r²SCAN run on cubic sodium trichloride (Pm-3n) finished: imaginary part of the interband dielectric function at 3 eV = 0.39, imaginary part of the interband dielectric function at 5 eV = 0.01
r²SCAN run on ScRh3Si2 (Imma) finished: imaginary part of the interband dielectric function at 3 eV = 14, imaginary part of the interband dielectric function at 5 eV = 7.8